DFT results

Within revPBE, Ge₃Si₃N₈ (R3̄m) is found to have a unit cell volume (hexagonal axes, 42 atoms) of 394.7 Å³. Cs₅Nb₂S₄Cl₉ (Immm) was studied in r2SCAN+rVV10, where its unit-cell volume (Z = 2) equals 1204 Å³. Within DFT-HSE06, Cd₄HgSTe₄ (R3m) is found to have a unit cell volume (hexagonal axes, 30 atoms) of 997.7 Å³. Within rev-vdW-DF2, SrSiO3 (Pm-3m) is found to have a volume of the conventional unit cell (5 atoms) of 49.67 Å³. Within DFT-HSE06, UCo₄Al (F4̄3m) is found to have a unit cell volume (Z = 4) of 302.1 Å³. AgZn₂AlS₄ (I4̄2m) was studied in r2SCAN+rVV10, where its cell volume equals 322.1 Å³ and its number of atoms in the cell equals 16. Rb4BiSnI3 (R3m) was studied in r2SCAN+rVV10, where its unit cell volume (hexagonal axes, 27 atoms) equals 1207 Å³. Within DFT-PBEsol, Mn₃Fe₃Co (R3m) (remark: not the ground state) is found to have a volume of the conventional unit cell (hexagonal axes, 21 atoms) of 212.7 Å³ and a volume per atom of 10.13 Å³. Within SCAN, Cr4N (Cmmm) is found to have a unit cell volume (Z = 2) of 102.2 Å³. N₂S₅O₄I₄ (C2) was studied in r2SCAN+D3, where its unit-cell volume (30 atoms) equals 854.7 Å³. Within SCAN, layered LiNiO₂ (R3̄m) is found to have a volume of the unit cell (hexagonal axes) of 100.6 Å³ and a number of formula units Z of 3. Within DFT-r2SCAN, LiNi₃Ga₂O₈ (R3̄m) is found to have a cell volume (hexagonal axes, 42 atoms) of 396.9 Å³.